Computed values

Q: What does HSE06 + SOC give for p-type transport in scheelite-type zirconium germanate?
A: The Seebeck coefficient (1e+18 cm⁻³ doping, 900 K) is 876 μV K⁻¹, the Seebeck coefficient (1e+19 cm⁻³ doping, 900 K) is 677 μV K⁻¹, the Seebeck coefficient (1e+20 cm⁻³ doping, 900 K) is 479 μV K⁻¹ and the Seebeck coefficient (1e+21 cm⁻³ doping, 900 K) is 282 μV K⁻¹.

Q: What does r2SCAN+U give for tetragonal CrSnIrO6 (space group P42nm) (T = 300 K)?
A: The force from third-order IFCs as % of that from second-order IFCs at classical thermal displacements is 13, the 100 × τ_4ph⁻¹/τ_total⁻¹ for heat-carrying modes is 2 and the 100 × κC/(κP + κC) is 1.

Task: estimate the DFT (r2SCAN) result for cubic YMgCu4 (110) (space group F-43m) (top layer 2 Cu, then YMgCu2 and, on the other side, top layer YMgCu2, then 2 Cu).
Answer: average surface energy 1.55 J/m² and average tensile surface stress (τ11 + τ22)/2 0.8 N/m

Task: estimate the r2SCAN+rVV10 result for trigonal HoAuSeS (space group P3m1).
Answer: density 8.25 g/cm³ and energy above the convex hull of competing phases 198 meV per atom

Task: estimate the DFT (r2SCAN) result for rhombohedral TlInF6 (space group R-3).
Answer: calculated band gap 3.5 eV

Task: estimate the DFT-PBEsol result for rhombohedral sodium cobalt oxide (NaCoO2) (space group R-3m) (using the NaInO2 cell parameters).
Answer: mean nearest-neighbour (NN) spacing 2.212 Å and average of the 6 shortest interatomic distances from the Co site 2.073 Å

Q: What does r2SCAN+rVV10 give for monoclinic AsTeSe3 (space group P21/m)?
A: The real dielectric function ε1(633 nm) is 13 and the imaginary permittivity ε″ at 633 nm is 24.

Task: estimate the r2SCAN+rVV10 result for trigonal Ni2Cu7 (10-10) (space group P-31m) (film 3.7 angstroms in thickness).
Answer: total magnetic moment per atom 0.1 μB per atom